Computed values

Cu3PSe2S2 (space group Pmn21, #31), at 300 K | r²SCAN | cubic forces at classical thermal displacements percent of harmonic 24 | four phonon percent of heat carrying phonons scattering 11 | tunnelling percent of conductivity 5
InGeWO6 (space group P42nm, #102), at 600 K | r2SCAN+U | cubic forces at classical thermal displacements percent of harmonic 18 | four phonon percent of heat carrying phonons scattering 6 | tunnelling percent of conductivity 11
GaAlP2 (gallium aluminum phosphide) (space group P-4m2, #115), at 600 K | r²SCAN | cubic forces at classical thermal displacements percent of harmonic 21 | four phonon percent of heat carrying phonons scattering 12 | tunnelling percent of conductivity 0.00
LaYbS3 (lanthanum ytterbium sulfide) (space group Pnma, #62), at 300 K | r²SCAN | cubic forces at classical thermal displacements percent of harmonic 20 | four phonon percent of heat carrying phonons scattering 16 | tunnelling percent of conductivity 13
BaBiO(BO3) (space group C2/m), at 300 K | r²SCAN | cubic forces at classical thermal displacements percent of harmonic 15 | four phonon percent of heat carrying phonons scattering 10 | tunnelling percent of conductivity 14
BaAg2SnSe4 (barium silver tin selenide) (space group I222, #23), at 300 K | r2SCAN+rVV10 | cubic forces at classical thermal displacements percent of harmonic 22 | four phonon percent of heat carrying phonons scattering 27 | tunnelling percent of conductivity 27
elpasolite K2LiAlF6, at 300 K | r²SCAN | cubic forces at classical thermal displacements percent of harmonic 19 | four phonon percent of heat carrying phonons scattering 17 | tunnelling percent of conductivity 17
Bi2In3S7 (bismuth indium sulfide) (space group Cmc21, #36), at 300 K | r2SCAN+rVV10 | cubic forces at classical thermal displacements percent of harmonic 23 | four phonon percent of heat carrying phonons scattering 8 | tunnelling percent of conductivity 41
Ba2Pt3O8 (space group R-3m), at 600 K | r²SCAN | cubic forces at classical thermal displacements percent of harmonic 19 | four phonon percent of heat carrying phonons scattering 6 | tunnelling percent of conductivity 7
LaHfSbO6 (space group P312), at 600 K | r²SCAN | cubic forces at classical thermal displacements percent of harmonic 21 | four phonon percent of heat carrying phonons scattering 8 | tunnelling percent of conductivity 11
Ca2GeB2O7 (space group P-421m, #113), at 300 K | r²SCAN | cubic forces at classical thermal displacements percent of harmonic 13 | four phonon percent of heat carrying phonons scattering 4 | tunnelling percent of conductivity 7
Ir2Si (iridium silicide) (space group Pnma, #62), at 300 K | r²SCAN | cubic forces at classical thermal displacements percent of harmonic 17 | four phonon percent of heat carrying phonons scattering 6 | tunnelling percent of conductivity 3
CdP2O6 (space group C2/c, #15), at 300 K | r²SCAN | cubic forces at classical thermal displacements percent of harmonic 13
Rb2BiMoO4(PO4) (space group Ibca), at 300 K | r²SCAN | cubic forces at classical thermal displacements percent of harmonic 14
Ni(VO)2(PO4)2·4H2O (space group I4/m, #87), at 300 K | r2SCAN+U | cubic forces at classical thermal displacements percent of harmonic 16
pyrochlore Y2Ru2O7, at 600 K | r²SCAN | cubic forces at classical thermal displacements percent of harmonic 19 | four phonon percent of heat carrying phonons scattering 10 | tunnelling percent of conductivity 17